When Fe2Co (#227) is calculated with EAM (force field), the unit cell volume (Z = 8) is 294.3 Å³.
When Cs3Na2Ti8O18 (#12) is calculated with DFT (r2SCAN), the unit cell volume (62 atoms) is 926.3 Å³.
We ran DFT-LDA on Pb2CGe (P3m1) and found that its unit cell volume is 91.39 Å³ and its number of atoms in the cell is 4.
We ran DFT (r2SCAN) on Th2NiC2 (#139) and found that its unit cell volume is 174.7 Å³ and its number of atoms in the cell is 10.
When LiAuS2 (#58) is calculated with DFT (PBEsol), the unit cell volume (8 atoms) is 150.9 Å³.
We ran AM05 on KCuH2 (#12) and found that its unit cell volume (16 atoms) is 255.3 Å³.
When LaCu2Al5 (#71) is calculated with DFT (r2SCAN), the unit cell volume is 280.5 Å³, the number of atoms in the cell is 16 and the volume per atom is 17.53 Å³.
When W2Si (#70) is calculated with DFT (r2SCAN), the unit cell volume is 690.2 Å³, the number of formula units Z is 16 and the volume per atom is 14.38 Å³.
When GaAl6P4As3 (#160) is calculated with DFT-LDA, the unit cell volume (hexagonal axes) is 878.8 Å³, the number of atoms in the cell is 42 and the volume per atom is 20.92 Å³.
When BScN2 (P-3m1) is calculated with rev-vdW-DF2, the unit cell volume is 94.88 Å³, the number of formula units Z is 2 and the volume per atom is 11.86 Å³.
When FrYS2 (#194) is calculated with DFT (r2SCAN), the unit cell volume (Z = 2) is 239.3 Å³.
When HHgCl3 (#2) is calculated with r2SCAN+D4, the unit cell volume (10 atoms) is 251.5 Å³.
When Hf7AlC2N2 (Pmm2) is calculated with DFT (PBEsol), the unit cell volume (12 atoms) is 180.2 Å³.
We ran hybrid DFT (HSE06) on cubic dimagnesium germanide and found that its unit cell volume is 259.6 Å³ and its number of formula units Z is 4.
When orthorhombic dicalcium silicide is calculated with r2SCAN+rVV10, the unit cell volume (Z = 4) is 327.1 Å³.
When Zr2Pd (#69) is calculated with PET-OMat-S (machine-learned potential), the unit cell volume (Z = 4) is 241.6 Å³.
We ran r2SCANh on SrZnB2O5 (#5) and found that its unit cell volume is 211.9 Å³, its number of atoms in the cell is 18 and its volume per atom is 11.77 Å³.
We ran DFT (PBE) on CsAu3 (#189) and found that its unit cell volume is 132.0 Å³ and its number of formula units Z is 1.
We ran DFT (PBE) on Na4Fe3As4 (#111) and found that its unit cell volume (11 atoms) is 220.2 Å³.
We ran DFT (r2SCAN) on Hf2WPt (#123) and found that its unit cell volume (4 atoms) is 72.43 Å³.
We ran r2SCAN0 on Cs2Pb2O3 (#166) and found that its unit cell volume (hexagonal axes, 21 atoms) is 562.2 Å³.
We ran r2SCAN+U on ilmenite-type nickel titanium oxide and found that its unit cell volume (hexagonal axes, Z = 6) is 303.9 Å³.
When BaCd2Zn2Se5 (P-4m2) is calculated with r2SCAN+rVV10, the unit cell volume (10 atoms) is 262.6 Å³ and the volume per atom is 26.26 Å³.
We ran MACE-MPA-0 (machine-learned potential) on Ga2Y2BN5 (#44) and found that its unit cell volume (Z = 2) is 253.8 Å³.
When Ta2PdSb3 (#115) is calculated with DFT (PBEsol), the unit cell volume (6 atoms) is 119.4 Å³ and the volume per atom is 19.90 Å³.
We ran r2SCAN+rVV10 on Pd2BeI (#129) and found that its unit cell volume (8 atoms) is 149.4 Å³.
When LaNi2B2C (I4/mmm) is calculated with DFT (PBE), the unit cell volume is 141.2 Å³ and the number of formula units Z is 2.
When TiMoRu3Co3 (#6) is calculated with DFT (r2SCAN), the unit cell volume (Z = 1) is 101.2 Å³.
We ran r2SCAN+SOC on W3MoSi8 (#123) and found that its unit cell volume is 160.8 Å³ and its number of formula units Z is 1.
When Fe3B2 (#127) is calculated with DFT (r2SCAN), the unit cell volume is 88.40 Å³ and the number of formula units Z is 2.
We ran PET-OMat-S (machine-learned potential) on ordered ZnS0.25Te0.75 (#38) and found that its unit cell volume (16 atoms) is 434.3 Å³.
When Zn3WN4 (#121) is calculated with DFT-LDA, the unit cell volume is 187.6 Å³ and the number of formula units Z is 2.